DFT results

orthorhombic Ga₅ZnZr₆ (Immm, #71) by DFT-r2SCAN => interband imaginary permittivity ε″ at 3 eV 17, interband imaginary permittivity ε″ at 5 eV 10
tetragonal CuHfZn₄ (P4/mmm, #123) by DFT-r2SCAN => interband imaginary permittivity ε″ at 0.5 eV 59, interband imaginary permittivity ε″ at 0.75 eV 50, interband imaginary permittivity ε″ at 1 eV 32, interband imaginary permittivity ε″ at 1.25 eV 34, interband imaginary permittivity ε″ at 1.5 eV 21, interband imaginary permittivity ε″ at 2 eV 15